Calculated properties

When a native Ti interstitial in TiGe2O6 (C2/c) is calculated with r2SCAN with HSE06 band edges (remark: further charges may be stable), the transition level above valence band (+4/+3) is 2.10 eV, the transition level below conduction band (+4/+3) is 3.03 eV, the transition level above valence band (+3/+2) is 3.73 eV and the transition level below conduction band (+3/+2) is 1.40 eV.
When a Ti vacancy in anatase titanium dioxide (I4_1/amd) is calculated with r2SCAN with HSE06 band edges (remark: further charges may be stable), the transition level above valence band (+4/+3) is 0.41 eV, the transition level below conduction band (+4/+3) is 3.23 eV, the transition level above valence band (+3/0) is 1.02 eV, the transition level below conduction band (+3/0) is 2.62 eV, the transition level above valence band (0/-4) is 1.65 eV and the transition level below conduction band (0/-4) is 1.99 eV.
When Mg vacancy in CaMg3GeN4 (Cm) (site 2a at 0.79 0 0.15) is calculated with r2SCAN with HSE06 band edges, the transition level above valence band (-1/-2) is 1.14 eV and the transition level below conduction band (-1/-2) is 1.19 eV.
We ran r2SCAN with HSE06 band edges on N vacancy in ZnAl2GeN4 (I-42m) and found that its transition level above valence band (+3/+2) is 0.37 eV, its transition level below conduction band (+3/+2) is 3.86 eV, its transition level above valence band (+2/+1) is 0.55 eV, its transition level below conduction band (+2/+1) is 3.68 eV, its transition level above valence band (+1/0) is 3.42 eV and its transition level below conduction band (+1/0) is 0.81 eV.
We ran r2SCAN+rVV10 with HSE06 band edges on Al at the Mg position in Ba2MgAs2 (Cmc2_1) and found that its transition level above valence band (+1/0) is 1.44 eV and its transition level below conduction band (+1/0) is 0.02 eV.
We ran r2SCAN with HSE06 band edges on Ge vacancy in Ca2Ge3O8 (C2/m) (site 4h at 0 0.26 0.5) and found that its transition level above valence band (+2/+1) is 0.53 eV, its transition level below conduction band (+2/+1) is 4.53 eV, its transition level above valence band (+1/0) is 1.52 eV, its transition level below conduction band (+1/0) is 3.54 eV, its transition level above valence band (0/-1) is 1.88 eV and its transition level below conduction band (0/-1) is 3.18 eV.
When Si at the Al position in ordered Ga0.75Al0.25Sb (P-43m) is calculated with r2SCAN+rVV10 with HSE06 band edges (remark: further charges may be stable), the transition level above valence band (+1/0) is 1.05 eV and the transition level below conduction band (+1/0) is 0.01 eV.
We ran DD-RSH-CAM on Li on Si's site in LiSi2N3 (Cmc21) and found that its transition level above valence band (-2/-3) is 3.78 eV and its transition level below conduction band (-2/-3) is 3.88 eV.
We ran HSE06 hybrid DFT on F at the Se position in CdAlAsSe (R3m) and found that its transition level above valence band (+1/-1) is 1.37 eV and its transition level below conduction band (+1/-1) is 0.64 eV.
When a Ga vacancy neighboring Al at the Ga position in IGZO (P2/m) (atomically ordered alloy) is calculated with PBE0 (remark: the host may rearrange around Al_Ga–v_Ga(0); Al_Ga–v_Ga can rearrange into a lower defect), the transition level above valence band (0/-2) is 2.01 eV.
When C on O's site next to Zr on Al's site in alpha-Al2O3 (R-3c) is calculated with HSE06 hybrid DFT (remark: C_O–Zr_Al(+4) may not be converged; the host may rearrange around C_O–Zr_Al(+4)), the transition level above valence band (+4/+3) is 1.55 eV and the transition level below conduction band (+4/+3) is 6.56 eV.
We ran HSE06 hybrid DFT on N on Si's site in Sr2GaSiP (P21/m) (remark: further charges may be stable) and found that its transition level above valence band (+1/-1) is 0.36 eV and its transition level below conduction band (+1/-1) is 0.08 eV.
We ran PBE0 on In at the Sn position in rutile tin dioxide and found that its transition level above valence band (+1/0) is 0.66 eV and its transition level above valence band (0/-1) is 0.92 eV.
When Sn on Hf's site next to Y on Hf's site in monoclinic HfO2 (P21/c) is calculated with PBE0, the transition level above valence band (+1/0) is 0.62 eV, the transition level above valence band (0/-1) is 1.01 eV and the transition level above valence band (-1/-3) is 5.16 eV.
When Se vacancy in Sb8Se9S3 (P-1) (site 2i at 0.02 0.31 0.79) is calculated with r2SCAN+rVV10 with HSE06 band edges (remark: further charges may be stable), the transition level above valence band (+2/0) is 0.81 eV and the transition level below conduction band (+2/0) is 0.67 eV.
When N at the Se position in ordered Cd0.5Zn0.5Se (Cm) (2a (0.67, 0, 0.53)) is calculated with HSE06 hybrid DFT, the transition level above valence band (0/-1) is 0.08 eV and the transition level below conduction band (0/-1) is 1.77 eV.